DFT results

P63/mmc Mg(10-11) on Pm-3m TiTc(110) | r2SCAN+rVV10 | work of separation W_sep 2.59 J/m² | shortest distance across the interface 2.74 angstrom | contact potential Vc -0.781 eV
Mg15HgTa8N24 (space group P1), (010) surface | r2SCAN | surface energy 1.24 J/m²
Y6GaS4 (space group Cmcm) | r2SCAN | plasma energy 2.41 eV | root mean square (RMS) electron velocity on the Fermi surface 3.25 ×10⁵ m/s | ρλ 30.4 ×10⁻¹⁶ Ω m² | ωp,min 1.88 eV | ħω_p (max) 2.72 eV | resistivity–mean free path product along the best axis 26.5 ×10⁻¹⁶ Ω m²
Sc4Pd3Al (space group P4/mmm) | r2SCAN | ρ × λ (worst axis) 14.4 ×10⁻¹⁶ Ω m²
CdSb2O6 (space group P-31m) | r2SCAN | electric field gradient (EFG) Vzz at oxygen nuclei -10.5 ×10²¹ V/m² | η of the EFG at O 0.47 | magnitude of the O quadrupole coupling constant 6.48 MHz | frequency of the uppermost O NQR line 1.87 MHz
KHBr2 (space group I4/mcm), +4.5% shear, axes [001] and [100] | PBE0 | calculated Eg (direct) 6.174 eV
MgZr3PdPt2Al2(010) surface (space group Amm2), top layer MgZrPd, then Al | r2SCAN | WF 4.04 eV
Sn2OF2 (space group C2/m), holes | r2SCAN + spin-orbit coupling | thermoelectric power (TEP) at 900 K with doping of 1e+18 per cubic centimetre 751 μV K⁻¹ | thermoelectric power (TEP) at 900 K with doping of 1e+19 per cubic centimetre 552 μV K⁻¹ | thermoelectric power (TEP) at 900 K with doping of 1e+20 per cubic centimetre 354 μV K⁻¹ | thermoelectric power (TEP) at 900 K with doping of 1e+21 per cubic centimetre 162 μV K⁻¹